Computed values

[r2SCAN] F8MgSrZn2 (space group Cmmm) (remark: has imaginary modes): electronic permittivity = 2.19, refractive index = 1.48, birefringence = 0.044, reflectance below the gap = 0.038, electronic polarisability = 10.6 Å³ per formula unit, highest polar longitudinal frequency = 571 cm-1
[HSE06] K2P2Pd (space group Cmcm): electronic permittivity = 6.46, refractive index = 2.54, birefringence = 0.836, reflectance below the gap = 0.189, electronic polarisability = 19.8 Å³ per formula unit
[r2SCAN] Sc2Se2S (space group C2/m): electronic permittivity = 8.12, ionic permittivity = 14.5, refractive index = 2.85, birefringence = 0.123, reflectance below the gap = 0.231, electronic polarisability = 19.5 Å³ per formula unit
[HSE06] CaFeV(P2O7)2 (space group P1): electronic permittivity = 2.90, refractive index = 1.70, birefringence = 0.062, reflectance below the gap = 0.067, electronic polarisability = 24.3 Å³ per formula unit
[HSE06] double perovskite GeLa2MgO6: electronic permittivity = 4.14, lowest optical vibration at Γ = 39 cm⁻¹, highest vibration at Γ, with the longitudinal shift = 732 cm⁻¹
[HSE06] MgCd4O5 (space group I4/mmm): electronic permittivity = 4.74, refractive index = 2.18, birefringence = 0.031, reflectance below the gap = 0.137, electronic polarisability = 16.5 Å³ per formula unit
[r²SCAN0] Ga4O7Sr (space group C2/c): electronic permittivity = 2.86, lowest optical vibration at Γ = 78 cm⁻¹, highest vibration at Γ, with the longitudinal shift = 891 cm⁻¹
[HSE06] Br3RbTi (space group P-1): electronic permittivity = 3.26, refractive index = 1.81, birefringence = 0.140, reflectance below the gap = 0.082, electronic polarisability = 15.8 Å³ per formula unit
[r2SCAN] Cs2GeF6 (cesium hexafluorogermanate) (space group Fm-3m): electronic permittivity = 2.02, ionic permittivity = 3.00, refractive index = 1.42, birefringence = 0.000, reflectance below the gap = 0.030, electronic polarisability = 10.9 Å³ per formula unit
[r2SCAN] cubic barium yttrium tantalate (remark: has imaginary modes): electronic permittivity = 4.26, refractive index = 2.06, birefringence = 0.000, reflectance below the gap = 0.120, electronic polarisability = 18.8 Å³ per formula unit, highest polar longitudinal frequency = 699 cm-1
[r²SCAN and r²SCAN+rVV10] half-Heusler BiLaPd: electronic permittivity = 19.0, ionic permittivity = 2.38, refractive index = 4.36, birefringence = 0.000, reflectance below the gap = 0.393, electronic polarisability = 16.7 Å³ per formula unit
[r2SCAN] Ba3WO6 (tribarium tungstate) (space group P2_1/c): electronic permittivity = 4.18, ionic permittivity = 23.1, refractive index = 2.04, birefringence = 0.022, reflectance below the gap = 0.118, electronic polarisability = 20.8 Å³ per formula unit